{"compound": "Fm-3m ThP(100)/R-3m CuFeO2(01-12)", "method": "r2SCAN+rVV10", "minimum atom–atom distance between film and substrate [Å]": 2.31, "potential step due to the interface dipole [eV]": -1.82}
{"compound": "Pna2_1 ZnGeN2(010)/R-3c LaAlO3(01-12)", "method": "r2SCAN+rVV10", "minimum atom–atom distance between film and substrate [Å]": 1.83}
{"compound": "P6_3/mmc NbSe2(0001)/F-43m InP(110)", "method": "r2SCAN+rVV10", "minimum atom–atom distance between film and substrate [Å]": 2.40, "potential step due to the interface dipole [eV]": 0.79}
{"compound": "Fm-3m YP(100)/P-4m2 Ga2AsP(001) [zincblende (100)]", "method": "r2SCAN+rVV10", "minimum atom–atom distance between film and substrate [Å]": 2.75, "potential step due to the interface dipole [eV]": -1.03}
{"compound": "Pm-3m CuAu3(111) on P3121 GaAsO4(0001)", "method": "r2SCAN+rVV10", "minimum atom–atom distance between film and substrate [Å]": 2.00, "potential step due to the interface dipole [eV]": -0.972}
{"compound": "P6_3/mmc Mg(0001)/P2_1/c Co2Al9(101)", "method": "r2SCAN+rVV10", "minimum atom–atom distance between film and substrate [Å]": 2.48, "contact potential [eV]": -0.348}
{"compound": "C2/m TaTe2(20-1)/Fm-3m LiBr(100)", "method": "r2SCAN+rVV10", "minimum atom–atom distance between film and substrate [Å]": 3.70, "potential step due to the interface dipole [eV]": 0.0836}
{"compound": "P-3m1 Ta2C(01-11) on P42/mnm ZnF2(101)", "method": "r2SCAN+rVV10", "minimum atom–atom distance between film and substrate [Å]": 2.02, "potential step due to the interface dipole [eV]": -0.88}
{"compound": "Fm-3m SnTe(111)/Fd-3m Si(111), lattice match 3", "method": "r2SCAN+rVV10", "minimum atom–atom distance between film and substrate [Å]": 2.57}
{"compound": "Fm-3m Al(110)/Imma Ca3GeO(121)", "method": "r2SCAN+rVV10", "minimum atom–atom distance between film and substrate [Å]": 2.71, "potential step due to the interface dipole [eV]": 1.84}
{"compound": "Cmc2_1 SrBi2Ta2O9(100)/F-43m GaAs(100)", "method": "r2SCAN+rVV10", "minimum atom–atom distance between film and substrate [Å]": 1.89, "potential step due to the interface dipole [eV]": 0.27}
{"compound": "I4/mmm In(001) on I41md NbAs(001), fit 2", "method": "r2SCAN+rVV10", "minimum atom–atom distance between film and substrate [Å]": 2.83}